Simulation summary

CaAg2VO4 (space group P-1), spin polarization neglected by r²SCAN+U → volume per atom 14.2 Å³ per atom
Ta2Ga2Al (space group C2/c) by r2SCAN → bare Drude plasma energy 3.76 eV, smallest principal Drude plasma energy ħω_p 3.53 eV, energy of the lowest plasmon mode 18.45 eV, fraction of incident sunlight absorbed by an opaque specimen 47 %, luminous transmittance of a 10 nm thick film 23 %, width of the hyperbolic frequency range 0.00 eV
RbLi6TaO6 (space group R-3m) by r2SCAN → O-site V_zz 1.03 ×10²¹ V/m², oxygen electric field gradient (EFG) asymmetry parameter 0.60, unsigned quadrupole coupling constant (QCC) of O 0.640 MHz, highest zero-field quadrupole resonance frequency of the O nuclei 0.181 MHz
Er2Zn(SO4)2(TeO3)2 (space group P-1) by r2SCAN (remark: 4f levels left out) → calculated V(∂E_g^dir/∂V) -0.54 eV, bulk modulus of elasticity 51.0 GPa
Sc6PoO12 (space group R-3) by r2SCAN → volume per atom 11.7 Å³ per atom
BaAgCr2O8 (space group P-1) by r2SCAN → first-neighbor distance r(Cr–O) 1.62 Å, first-neighbor distance r(Ag–O) 2.14 Å, first-neighbor distance r(Ba–O) 2.86 Å
CaMgPtIn (space group Cmc21) by r2SCAN → ⟨q_Bader⟩(Ca) 1.37 e, ⟨q_Bader⟩(Mg) 1.43 e, ⟨q_Bader⟩(Pt) -2.29 e, ⟨q_Bader⟩(In) -0.52 e
tetragonal La4Ni3O10, (1 0 3) facet, NiO-terminated, with O beneath by r2SCAN → work function 3.62 eV
CaLaRu4P4 (space group Cmmm) by r²SCAN-L → volume per atom 17.4 Å³ per atom
InAlSb2 (space group P-4m2), In on Al's site, in the growth that favours it most by r²SCAN+rVV10 with HSE06 band edges → formation energy (charge 0, Fermi level at VBM) -0.03 eV
SrY2O4 (space group Cmcm), yttrium vacancy defect (Vac_Y), at the chemical potential limit most favorable to the defect by r²SCAN with HSE06 band edges → formation energy (charge +3, Fermi level at VBM) 2.55 eV, formation energy (charge +2, Fermi level at VBM) 2.92 eV, formation energy (charge +1, Fermi level at VBM) 3.85 eV, formation energy (charge 0, Fermi level at VBM) 4.78 eV, formation energy (charge -2, Fermi level at VBM) 7.16 eV, formation energy (charge -3, Fermi level at VBM) 9.17 eV
SrCa3Cu4 (space group P3m1), (11-20) facet, 10.4 Å thick film by HISS → work function 2.93 eV
C11H18N2O3S2 (space group P-1) by r²SCAN+rVV10 shifted to the HSE06 gap → direct absorption edge (α = 1 μm⁻¹) 4.14 eV, calculated absorption onset relative to the band gap 0.02 eV, direct absorption edge (α = 10 μm⁻¹) 4.53 eV, direct optical absorption coefficient α at λ = 589 nm 0.00 per μm, η_max of an ideal 0.5 μm thick solar cell (direct transitions only) 0.0 %
Ir2AgZn3 (space group Cmmm) by r2SCAN → Ag-site V_zz 10.8 ×10²¹ V/m², silver electric field gradient (EFG) asymmetry parameter 0.20
IrS2 (space group Pnma), holes by r²SCAN+SOC (remark: The undoped crystal's own electrons and holes change the coefficient by 10 μV/K or more up to 10¹⁸ per cm³ at 600 K and up to 10²⁰ at 900 K, and the second set's often at heavier doping and lower temperature too. Those values hang on the gap, and on giving electrons and holes the same relaxation time. r2SCAN usually makes a gap too narrow. HSE06 gives these bands a gap of 1.11 eV) → absolute Seebeck coefficient S(T = 600 K) at doping level N = 1e+18 cm⁻³ 392 μV K⁻¹, absolute Seebeck coefficient S(T = 600 K) at doping level N = 1e+19 cm⁻³ 503 μV K⁻¹, absolute Seebeck coefficient S(T = 600 K) at doping level N = 1e+20 cm⁻³ 314 μV K⁻¹, absolute Seebeck coefficient S(T = 600 K) at doping level N = 1e+21 cm⁻³ 126 μV K⁻¹
ZrIr3 on AlSb(001) by r²SCAN with HSE06 band edges (remark: this method failed its lab check) → barrier height Φ_Bn 0.89 eV, barrier height Φ_Bp 0.68 eV
AgAlTi2O6 (space group C2/m) by r2SCAN → density ρ 4.99 g/cm^3, ΔE vs. competing phases 46 meV atom⁻¹, cohesive energy E_c 6.11 eV atom⁻¹, electronic density of states at the Fermi level N(E_F) 0.15 per eV per atom
Y2MgSe4 (space group Fd-3m) by r²SCAN+rVV10 → E_f -1.98 eV atom⁻¹
MgCo2Si (space group P4/mmm) by r2SCAN → resistivity–mean free path product along the worst axis 19.7 ×10⁻¹⁶ Ω m²
Ca6As3P (space group P2_1/c), (1 0 -1) facet, terminated by 2 Ca, with Ca beneath, from the bulk band edges by r²SCAN+rVV10 → valence band maximum below the vacuum level 3.54 eV
TaSi2(0001) deposited on Bi2Se3(0001) by r²SCAN+rVV10 → d_min (film–substrate) 2.60 Å, dipole-induced potential shift at the interface -0.34 eV
Ba2Mg2P3 (space group C2/m), (100) surface, ending in Ba over P, from the bulk band edges by HSE06 → surface electron affinity (EA) 0.84 eV
BaCaNi3Ge2 (space group Pmma) by r2SCAN → volume per atom 20.0 Å³ per atom
Sr3H5Br (space group Cmcm) by HSE06 → calculated bandgap 3.37 eV
Zn2V3O8 (space group P63mc) by r²SCAN+U → ⟨V_Bader⟩(Zn) 9.6 Å3, ⟨V_Bader⟩(V) 6.9 Å3, ⟨V_Bader⟩(O) 12.2 Å3
Ca5Zn2 (space group C2/c) by r2SCAN → volume per atom 33.3 Å³ per atom
Ba2MgBi2 (space group Ibam) by HSE06+SOC → σ_a/τ (undoped, 300 K) 2.5e-05 ×10¹⁸ per Ω m s, σ_a/τ (undoped, 600 K) 0.015 ×10¹⁸ per Ω m s, σ_a/τ (undoped, 900 K) 0.20 ×10¹⁸ per Ω m s, undoped conductivity σ along lattice vector b divided by scattering time τ at 300 K 0.00010 ×10¹⁸ per Ω m s, undoped conductivity σ along lattice vector b divided by scattering time τ at 600 K 0.041 ×10¹⁸ per Ω m s, undoped conductivity σ along lattice vector b divided by scattering time τ at 900 K 0.39 ×10¹⁸ per Ω m s
TlSn2Se3 (space group Immm) by r²SCAN+rVV10 → plasma energy along the a direction 3.68 eV, unscreened plasma frequency along b 5.08 eV, plasma frequency along the c axis 3.67 eV, plasma frequency maximized over polarization directions 5.08 eV
PbFeO4 (space group P2/c) by HSE06 → magnitude of the largest Fe magnetic moment within atomic spheres 3.30 μB
LiNd2IrO6 (space group P2_1/c) by r2SCAN → second-order elastic constant C46 4.6 GPa
Ca6Ag5Al (space group Immm) by r2SCAN → density of states at the Fermi energy 0.64 per eV per atom
Ni2MnCl6 (space group C2/m) by HSE06 → calculated smallest direct gap 3.71 eV